Calculated properties

formula; space group; theory; result
BaGeAs₂O₈; C2/m, monoclinic; DFT-r2SCAN; "lowest optical phonon frequency at Γ (imaginary shown as negative) 66.06 1/cm; relative permittivity εr (electronic contribution, averaged over directions) 3.114; mean long-wavelength refractive index 1.764"
NbBa₂N₃; C2/c, monoclinic; G0W0 from r²SCAN (with r²SCAN's spin-orbit coupling added); "calculated lowest direct energy gap at the G0W0 level including spin–orbit interaction 3.05 eV; lowest direct bandgap relative to the fundamental bandgap (one-shot GW with spin-orbit interaction) 0.01 eV"